Calculated properties

| formula | space group | theory | result |
|---|---|---|---|
| IrPb₂ | #225 | revTPSS | unit cell volume 284.6 Å³; number of atoms in the cell 12; volume per atom 23.71 Å³ |
| ThSc3As4 | Pm-3m | PET-MAD-S 1.6 (machine-learned potential) | unit cell volume 183.9 Å³; number of formula units Z 1 |
| HfN₅Ti₂Zr₂ | #71 | DFT-PBEsol | unit cell volume 216.2 Å³; number of formula units Z 2 |
| Nb8Pt | Fmmm | HISS | unit cell volume (Z = 4) 623.8 Å³; volume per atom 17.33 Å³ |
| AlEuGe₂In | #156 | DFT-r2SCAN | unit cell volume 119.9 Å³; number of formula units Z 1 |
| AuGa₃O₆ | #10 | DFT-r2SCAN | unit cell volume 233.8 Å³; number of atoms in the cell 20 |
| AlAu₂ | #65 | DFT-HSE06 | unit cell volume (12 atoms) 198.9 Å³ |
| Ag4GeSb3 | Pm-3m | DFT-r2SCAN | unit cell volume (8 atoms) 182.5 Å³; volume per atom 22.81 Å³ |
| Ba₆GeO₁₀Si | #121 | DFT-r2SCAN | unit cell volume 611.8 Å³; number of formula units Z 2 |
| Ti2AlCu | P4/mmm | DFT-PBEsol | unit cell volume 58.87 Å³; number of atoms in the cell 4 |
| LuNi₄Sn | #216 | HSE12s | unit cell volume 333.0 Å³; number of atoms in the cell 24 |
| AgCd₂GaS₂Se₂ | #42 | MACE-MPA-0 (machine-learned potential) | unit cell volume 834.8 Å³; number of atoms in the cell 32; volume per atom 26.09 Å³ |
| BeHgTe₂ | #122 | r2SCAN+rVV10 | unit cell volume 443.0 Å³; number of formula units Z 4; volume per atom 27.69 Å³ |
| Nb₂ORb₂Se₅ | #4 | r2SCAN+rVV10 | unit cell volume 587.6 Å³; number of formula units Z 2; volume per atom 29.38 Å³ |
| CdN₄Zr₃ | #139 | MACE-MPA-0 (machine-learned potential) | unit cell volume (16 atoms) 199.1 Å³ |
| TiAg2In | P4mm | MS1 | unit cell volume 72.15 Å³; number of formula units Z 1; volume per atom 18.04 Å³ |
| CNSi₂Ta₄ | #164 | TPSS | unit cell volume 109.2 Å³; number of formula units Z 1 |
| InNY₃ | #221 | DFT-r2SCAN | unit cell volume (5 atoms) 111.3 Å³ |
| Sb₂Te₃ (diantimony tritelluride) | #164 | SCAN+rVV10 | unit cell volume (Z = 1) 166.4 Å³ |
| TlCoF3 | Pm-3m | r2SCAN+U | unit cell volume (Z = 1) 70.75 Å³ |
| cubic ReO3 | Pm-3m | PET-OMat-S (machine-learned potential) | unit cell volume (4 atoms) 54.47 Å³ |
| AsInV | #5 | DFT-PBEsol | unit cell volume 316.3 Å³; number of atoms in the cell 18; volume per atom 17.57 Å³ |
| Ca2Ag2Al | Immm | HSE12s | unit cell volume 248.1 Å³; number of formula units Z 2 |
| LaN₃W₂ | #10 | DFT-r2SCAN | unit cell volume (Z = 3) 250.2 Å³ |